Simulation summary

When V2CuS4 (space group Imm2) (at 5 GPa) is calculated with PBEsol, the calculated electronic band gap is 0.0 eV. When V2CuS4 (spinel, Fd-3m) at ambient pressure is measured, the band gap is 0 eV (a metal, no gap).

When monoclinic K3TiS3 (space group C2/m) is calculated with r2SCAN+rVV10 shifted to the HSE06 gap, the b-axis refractive index at 589 nm is 2.00, the principal index of refraction at λ = 589 nm with vibration direction 32° from c is 2.07 and the refractive index for 589 nm light polarised at an angle of 46° to the a-axis is 2.33.